We ran r2SCAN+rVV10 on Li2BaP2 [I4/mmm] and found that its net moment per formula unit is 0.00 μB. We ran r2SCAN+U on FeSbOF6 [Imma] and found that its net moment m per formula unit is 0.00 Bohr magnetons. We ran r2SCAN on Ba2ZrTiO6 [Fm-3m] and found that its net magnetic moment is 0.00 μB/formula unit. When Heusler Fe2MnSi is calculated with OFR2, the magnetic moment per formula unit is 0.00 μB. We ran HSE06 on Na2CdO2 [Pbcn] and found that its total magnetic moment is 0.00 μB/formula unit. When RuAu4 [R-3m] is calculated with PBE (remark: another spin order may be lower), the magnetic moment is 1.00 μB per formula unit. When Sr2CuTeO6 [I4/m] is calculated with r2SCAN, the total magnetic moment is 0.00 μB/formula unit. When KPF6 [Immm] is calculated with r2SCAN, the net moment is 0.00 μB/formula unit. When AgAuGa2Te4 [I-4] is calculated with r2SCAN+rVV10, the magnetic moment is 0.00 μB per formula unit. We ran optB86b-vdW on BaPbAu4S4 [C2] and found that its total spin moment per formula unit is 0.00 μB. We ran HSE06 on MnCu2Ga [P4/mmm] (remark: not the ground state; doubtful: it relaxed to a cell whose proportions differ from the given one's by over 8%) and found that its magnetic moment is 4.20 μB/formula unit. When CdMoF6 [R-3] is calculated with AM05, the net moment per formula unit is 2.0 μB. We ran HSE06 on ilmenite-type MnSnO3 and found that its total spin moment per formula unit is 0.00 μB. We ran r2SCAN on Rb6Bi2O [R-3] and found that its magnetic moment is 0.00 μB per formula unit. We ran PBEsol+SOC on Ta2VMnCo2 [C2/m] (remark: another spin order may be lower) and found that its total magnetic moment is 1.36 μB/formula unit. We ran r2SCAN+U on Na3V5O12 [Ia-3d] and found that its magnetic moment is 4.0 μB per formula unit. We ran r2SCAN+SOC on Fe6GaAl [P4/mmm] and found that its net magnetic moment is 14.49 μB per formula unit. We ran r2SCAN on KMn2Zn2As3 [Pmma] and found that its M_tot is 0.00 μB per formula unit. When Na2Y2Zr2N5 [P-3m1] is calculated with r2SCAN+rVV10, the M_tot is 0.00 μB per formula unit. We ran r2SCAN+U on Pb2Cu(PO4)2 [C2/m] and found that its magnetic moment is 0.00 μB/formula unit. When Fe7CoN2 [I4/mmm] is calculated with rev-vdW-DF2 (remark: another spin order may be lower), the net moment m per formula unit is 17.76 Bohr magnetons. When γ-Li3PS4 is calculated with r2SCAN+rVV10, the magnetic moment per formula unit is 0.00 μB. We ran PBEsol+SOC on CuCo3Al2 [P4/mmm] (remark: another spin order may be lower) and found that its M_tot is 0.88 μB per formula unit. We ran revTPSS on corundum V2O3 (remark: other calculations of this phase find no net moment) and found that its M_tot is 2.25 μB per formula unit.